Q: What does DFT-PBEsol give for hexagonal CaRbCO3F in P-6m2?
A: The formation enthalpy is -2.49 eV per atom.

Task: estimate the DFT-HSE06 result for cubic AlIrV6 in Pm-3.
Answer: DOS within ~0.2 eV of EF 0.652 states/eV per atom, arithmetic mean of the Voigt and Reuss shear moduli 91.30 GPa, E_VRH 241.6 GPa, elastic tensor component C11 405.9 GPa, elastic tensor component C12 138.4 GPa and elastic tensor component C44 70.42 GPa

Q: What does linear response in r²SCAN give for A15 Mo3Ge?
A: The r2SCAN e-ph coupling parameter λ (incl. SOC correction, if any) is 0.47.

Q: What does DFT-r2SCAN give for Sn2GeO6 in Pbcn?
A: The average volume per atom is 10.9 Å^3/atom.

Task: estimate the DFT-r2SCAN result for La2GaAl7 in P-4m2.
Answer: magnitude of CQ(Ga) 20.6 MHz and highest nuclear quadrupole resonance frequency of gallium 10.3 MHz

Q: What does PET-OMat-S (machine-learned potential) give for monoclinic Sc5LuSiSe3S2 in Cm?
A: The frequency of the lowest Γ-point optical mode (negative values denote imaginary frequencies) is 91.58 cm⁻¹.

Task: estimate the r²SCAN with HSE06 band edges result for Sr vacancy in Sr(SCN)2 in C2/c (remark: further charges may be stable).
Answer: zero-phonon line (ZPL) for electron capture at q = -1 3.03 eV, structural relaxation energy after a defect of charge -1 captures an electron 0.97 eV, mean phonon energy Eph for capture of an electron by the -1 charge state 53 meV, classical barrier for nonradiative electron capture in the -1 charge state 1.09 eV, emission maximum assuming radiative electron capture by a center of charge -1 2.05 eV and luminescence band width at 300 K for capture of an electron by the defect with charge -1 0.61 eV

Task: estimate the r²SCAN + spin-orbit coupling result for tetragonal Ag5CaF8 in I-4.
Answer: magnetization due to electron spin 0.06 T

Q: What does DFT-r2SCAN give for hexagonal Ru12Y2Si7 in P-6?
A: The calculated energy gap is 0.00 eV.

Task: estimate the r²SCAN+D3(BJ) result for rhombohedral Al3Se4 in R-3m (fixed In3Se4 cell).
Answer: mean NN distance 2.609 angstrom and mean bond length between the Al site and its 6 nearest neighbours 2.735 angstrom

Task: estimate the DFT-HSE06 result for antisite Zn on the Ag sublattice (Zn_Ag) in tetragonal InZn2AgTe4 in I-42m.
Answer: charge-state transition level (+1/0) referenced to the VBM 1.52 eV and charge-state transition level (+1/0) under the CBM 0.01 eV

Task: estimate the DFT-r2SCAN result for tetragonal Ga3Ru4Mo in I4/mmm.
Answer: average imaginary part of the interband relative permittivity (800–2500 nm) 19